Computed values

MACE-MPA-0 (machine-learned potential) predicts that Ba₂SbTaO₆ (P4/mmm) has a unit cell volume of 156.3 Å³, a number of atoms in the cell of 10 and a volume per atom of 15.63 Å³. r²SCAN gives YGaN2 (P3121) a unit cell volume of 165.4 Å³ and a number of formula units Z of 3. HSE06+D3 gives MgThN₂ (P3m1) a unit cell volume of 62.48 Å³, a number of formula units Z of 1 and a volume per atom of 15.62 Å³. LDA predicts that GeScInS₄ (R3m) has a unit cell volume (hexagonal axes, Z = 3) of 428.5 Å³. rVV10 gives PbSnO2 (I-4m2) a unit cell volume of 631.7 Å³ and a number of formula units Z of 8. GGA-PBE predicts that Si₃Ge₅ (P3m1) has a unit cell volume of 180.0 Å³ and a number of formula units Z of 1. GGA-PBEsol gives PbTiO₂S (P4/mmm) a unit cell volume of 75.52 Å³ and a number of formula units Z of 1. r2SCAN+rVV10 gives Nd₅Zn₄I (P4/mmm) a unit cell volume of 257.8 Å³ and a number of atoms in the cell of 10. GGA-PBEsol predicts that C₁₄H₁₈Br₂At₂N₂ (P1̄) has a unit cell volume of 502.1 Å³ and a number of atoms in the cell of 38. r2SCANh predicts that Ba₄AgMo₅O₂₀ (P1̄) has a unit cell volume of 969.6 Å³, a number of atoms in the cell of 60 and a volume per atom of 16.16 Å³. r2SCAN+U predicts that Ba3Fe2PtO9 (P63mc) has a unit cell volume of 396.3 Å³ and a number of formula units Z of 2. r²SCAN gives Ba4ZnCd3O4Se4 (Pm) a unit cell volume of 384.8 Å³ and a number of formula units Z of 1. r2SCAN+rVV10 gives BiFeB₂O₆ (R3̄) (remark: not the ground state) a unit cell volume (hexagonal axes) of 321.9 Å³ and a number of atoms in the cell of 30. HSE06 gives Au₂TeS (Cmc2₁) (remark: doubtful: it relaxed to a cell whose proportions differ from the given one's by over 8%) a unit cell volume of 416.6 Å³ and a number of formula units Z of 4. r2SCAN+D3(BJ) predicts that La₄SiGeBr₄ (P2/m) has a unit cell volume of 333.9 Å³ and a number of formula units Z of 1. r2SCANh gives LaBi₁₅O₂₄ (P1) a unit cell volume of 720.0 Å³, a number of atoms in the cell of 40 and a volume per atom of 18.00 Å³.